| crystal | symmetry | method | states at the Fermi level [per eV per atom] |
|---|---|---|---|
| YMgAu6 | C2/m | r²SCAN | 0.33 |
| Rb2Ce3S6 | C2/m | r2SCAN+rVV10 | 1.26 |
| tetragonal UTcNi2 | P4/mmm | r²SCAN | 0.89 |
| monoclinic V2Mo4Ga3C3 | C2/c | r²SCAN | 0.61 |
| tetragonal Ni4RuGa5 | P4/mmm | r²SCAN | 0.44 |
| tetragonal La6Ag3N2 | I4/mmm | r²SCAN | 0.98 |
| Nb3Se4 | P63/m | r²SCAN | 0.46 |
| tetragonal Ca2Pd3PtAs4 | P-4m2 | r²SCAN | 0.41 |